Crystal, Space group, Method, Result
Ga3NiAg2La3, P-62m, BEEF-vdW, cell volume V 209.9 Å³; number of atoms in the cell 9; volume per atom 23.32 Å³
Heusler MnFe2Si, -, vdW-DF-cx, cell volume V (16 atoms) 169.6 Å³